Calculated properties

Calculations on the sodium actinium bismuth selenide Na3AcBi2Se6 [No. 12] with r2SCAN+rVV10 yield a unit cell volume of 662.2 Å³ and a number of atoms in the cell of 24.
Calculations on ordered Mg0.75Cd0.25Te [No. 215] with r2SCAN+rVV10 yield a unit cell volume (8 atoms) of 269.4 Å³.
Calculations on the titanium niobium telluride Ti2NbTe6 [No. 12] with r2SCAN+rVV10 yield a unit cell volume (18 atoms) of 504.4 Å³ and a volume per atom of 28.02 Å³.
With rev-vdW-DF2, we obtain for InAsS3 [No. 8] a unit cell volume of 434.6 Å³ and a number of formula units Z of 4.
With PET-OMat-S (machine-learned potential), we obtain for the mercury cadmium antimonide HgCdSb [No. 216] a unit cell volume (Z = 4) of 339.0 Å³ and a volume per atom of 28.25 Å³.
Calculations on the rubidium lithium scandium chloride RbLi2ScCl6 [No. 148] with r2SCAN+rVV10 yield a unit cell volume (hexagonal axes, 30 atoms) of 804.3 Å³.
With HSE06 hybrid DFT, we obtain for Ba2Ga3Si [P-6m2] a unit cell volume (6 atoms) of 168.0 Å³ and a volume per atom of 28.01 Å³.
Calculations on TiNbC [R-3m] with DFT (PBEsol) yield a unit cell volume (hexagonal axes) of 240.7 Å³, a number of atoms in the cell of 18 and a volume per atom of 13.37 Å³.
With r2SCAN+rVV10, we obtain for Ac6CrGe2S14 [No. 1] a unit cell volume (Z = 1) of 581.9 Å³.
Calculations on the strontium calcium manganese oxide SrCaMn2O5 [No. 47] with MACE-MPA-0 (machine-learned potential) yield a unit cell volume (Z = 1) of 116.4 Å³.
With MACE-MPA-0 (machine-learned potential), we obtain for Fe2Pt2Ga intermetallic [No. 12] a unit cell volume (10 atoms) of 141.4 Å³ and a volume per atom of 14.14 Å³.
With r2SCAN+D3(BJ)-ATM, we obtain for AsPS3 [Pc] a unit cell volume of 468.3 Å³ and a number of formula units Z of 4.
Calculations on Pt7Ag2 [P-31m] with EAM (force field) yield a unit cell volume (Z = 1) of 135.8 Å³.
With r2SCAN meta-GGA, we obtain for WRh intermetallic [No. 51] a unit cell volume (Z = 2) of 58.74 Å³.
With r2SCAN+rVV10, we obtain for YBiO2Cl2 [P4mm] a unit cell volume of 104.8 Å³ and a number of formula units Z of 1.
Calculations on NaAgHgGeSSe3 [No. 1] with r2SCAN meta-GGA yield a unit cell volume (Z = 1) of 212.1 Å³ and a volume per atom of 26.52 Å³.
With SevenNet-l3i5 (machine-learned potential), we obtain for V2CoNiSiGe [No. 24] a unit cell volume of 332.9 Å³ and a number of formula units Z of 4.
Calculations on RuCu2 intermetallic [No. 63] with DFT (PBEsol) yield a unit cell volume (12 atoms) of 146.8 Å³.
With DFT (PBEsol), we obtain for LuIn2Ga [P4/mmm] a unit cell volume of 85.67 Å³, a number of atoms in the cell of 4 and a volume per atom of 21.42 Å³.
With DFT (PBEsol), we obtain for the rubidium cadmium iridium chloride RbCdIrCl6 [No. 149] a unit cell volume of 263.3 Å³ and a number of atoms in the cell of 9.
With PET-OMAD-S (machine-learned potential), we obtain for ordered In0.25Ga0.75As [No. 6] a unit cell volume (8 atoms) of 192.4 Å³.
With r2SCAN+rVV10, we obtain for Y4BiTe2Se [P2/m] a unit cell volume (8 atoms) of 225.8 Å³ and a volume per atom of 28.22 Å³.
Calculations on WMoNiRu [Pmmm] with r2SCAN meta-GGA yield a unit cell volume of 55.20 Å³, a number of atoms in the cell of 4 and a volume per atom of 13.80 Å³.
With rVV10, we obtain for PbGeSe2 [No. 8] a unit cell volume (8 atoms) of 230.7 Å³.
Calculations on IrPt intermetallic [No. 123] with DFT (PBE) yield a unit cell volume of 29.94 Å³ and a number of atoms in the cell of 2.
Calculations on TaNbRu2Cu4 intermetallic [No. 25] with DFT (PBEsol) yield a unit cell volume of 107.4 Å³ and a number of atoms in the cell of 8.
Calculations on Mn2GeO4 [No. 227] with DFT (PBE) yield a unit cell volume (Z = 8) of 637.8 Å³.
With r2SCANh, we obtain for A15 Ti3Ir a unit cell volume of 124.6 Å³ and a number of formula units Z of 2.
Calculations on Ga2B2N3P [No. 160] with rev-vdW-DF2 yield a unit cell volume (hexagonal axes, Z = 3) of 247.6 Å³.
With SevenNet-0+D3(BJ) (machine-learned potential), we obtain for K2CdGeS4 [No. 82] a unit cell volume (Z = 2) of 418.6 Å³ and a volume per atom of 26.16 Å³.
Calculations on Ba3O(OH)4 [No. 164] with optB86b-vdW yield a unit cell volume (12 atoms) of 197.4 Å³.
With DFT (PBEsol), we obtain for Ba3In2O5Se [No. 123] a unit cell volume (11 atoms) of 203.7 Å³ and a volume per atom of 18.52 Å³.